Simulation summary

Task: estimate the PBEsol+DMFT result for Ca₂CuO₃ (dicalcium cuprate) (Immm) (under biaxial strain of -2% in the (100) plane) (remark: doubtful: the run may have ended in a false, metastable or unconverged electronic or spin state).
Answer: Sommerfeld coefficient γ 4.260 mJ/(mol K²)

Q: What does PBEsol+DMFT give for IrCo₂Pd₂ (P4/n)?
A: The Sommerfeld coefficient γ is 44.845 mJ/(mol K²).

Q: What does PBEsol+DMFT give for ReFe₂Si₃ (Cmmm)?
A: The Sommerfeld coefficient γ is 54.840 mJ/(mol K²).

Task: estimate the PBEsol+DMFT result for Ti₅Pb (Cmmm) (under biaxial strain of +1% in the (001) plane).
Answer: Sommerfeld coefficient γ 20.142 mJ/(mol K²)

Task: estimate the PBEsol+DMFT result for BaYNi₂Si₂ (P4mm).
Answer: Sommerfeld coefficient γ 8.298 mJ/(mol K²)

Task: estimate the PBEsol+DMFT result for C15 TaV₂ (Fd-3m) (uniaxial strain ε = -3% along [110]).
Answer: Sommerfeld coefficient γ 12.330 mJ/(mol K²)

Q: What does PBEsol+DMFT give for Sc₆MnAs₂ (P-62m)?
A: The Sommerfeld coefficient γ is 11.502 mJ/(mol K²).

Q: What does PBEsol+DMFT give for VGeO₂ (R-3m)?
A: The Sommerfeld coefficient γ is 78.92 mJ/(mol K²).

Task: estimate the PBEsol+DMFT result for a (001)-oriented surface of NiTi (P2₁/m) (film thickness 4.6 Å).
Answer: Sommerfeld coefficient γ 4.476 mJ/(mol K²)

Task: estimate the PBEsol+DMFT result for Co₃Pd (P-6m2).
Answer: Sommerfeld coefficient γ 87.24 mJ/(mol K²)

Q: What does PBEsol+DMFT give for a (10-10)-oriented surface of TiZn₂ Laves phase (film thickness 4.3 Å)?
A: The Sommerfeld coefficient γ is 16.827 mJ/(mol K²).

Task: estimate the PBEsol+DMFT result for L12 TaCo₃ (shear strain of +1.5% between the [001] and [110] directions).
Answer: Sommerfeld coefficient γ 11.544 mJ/(mol K²)

Task: estimate the PBEsol+DMFT result for NiCuSb2 (P-3m1) (-1% biaxial strain in the (11-20) plane).
Answer: Sommerfeld coefficient γ 3.984 mJ/(mol K²)

Task: estimate the PBEsol+DMFT result for Ti2Fe (I4/mmm).
Answer: Sommerfeld coefficient γ 11.193 mJ/(mol K²)

Task: estimate the PBEsol+DMFT result for a (100)-oriented surface of NbNiGe (Pnma) (film thickness 12.5 Å).
Answer: Sommerfeld coefficient γ 8.580 mJ/(mol K²)

Q: What does PBEsol+DMFT give for TiCo₈ (I4/mmm) (uniaxial strain ε = -2.4% along [001])?
A: The Sommerfeld coefficient γ is 91.35 mJ/(mol K²).

Task: estimate the PBEsol+DMFT result for ZnTiH6 (R-3m).
Answer: Sommerfeld coefficient γ 7.016 mJ/(mol K²)

Task: estimate the PBEsol+DMFT result for a (100) film of V4N3 (about 8 Å thick, with Cr for the outermost V).
Answer: Sommerfeld coefficient γ 27.601 mJ/(mol K²)

Task: estimate the PBEsol+DMFT result for TaNbW₂B₂ (Pm).
Answer: Sommerfeld coefficient γ 5.328 mJ/(mol K²)

Task: estimate the PBEsol+DMFT result for Fe₂NiAl₃ (P4/mmm).
Answer: Sommerfeld coefficient γ 25.452 mJ/(mol K²)

Q: What does PBEsol+DMFT give for NbVMoSi (Ama2)?
A: The Sommerfeld coefficient γ is 6.524 mJ/(mol K²).

Task: estimate the PBEsol+DMFT result for a (100)-oriented surface of Ni₃Cu (Imm2) (film thickness 4.9 Å).
Answer: Sommerfeld coefficient γ 104.88 mJ/(mol K²)

Task: estimate the PBEsol+DMFT result for TaCrN (P31m).
Answer: Sommerfeld coefficient γ 6.519 mJ/(mol K²)

Q: What does PBEsol+DMFT give for Cr2FeGaN (P4/mmm)?
A: The Sommerfeld coefficient γ is 81.10 mJ/(mol K²).